DFT results

Task: estimate the r²SCAN result for tetragonal CuNa2KO2 (space group I4mm).
Answer: electron effective mass m* 0.76 m₀

Q: What does RPBE give for wurtzite zinc selenide (space group P6_3mc)?
A: The electron effective mass m* is 0.11 m₀.
In the lab, ZnSe (F-43m) shows an electron mass of 0.14 m_e (298 K).

Q: What does DFT-LDA give for tetragonal ordered In0.25Ga0.25Al0.5P (space group P-42m) (remark: doubtful)?
A: The electron effective mass m* is 0.19 m₀.

Q: What does GLLB-SC give for TaNbO5 (space group Pm) (-1.5% uniaxial strain along [100]) (remark: doubtful)?
A: The electron effective mass m* is 0.72 m₀.